First-principles data

PbCl2, sheet | DFT-LDA | E$_{vac}$ − E$_{VBM}$: 7.22 eV